Simulation summary

Within PET-OMATPES (a learned potential that was trained on r2SCAN), at its own relaxed structure and not DFT's, ZrIrSn in P-62c is found to have a heat of formation of -0.84 eV per atom.